Computed values

With r2SCAN, we obtain for Ba2Pt6InAs (space group R-3m, rhombohedral) a mean interband ε2 from 800 to 2500 nm of 26.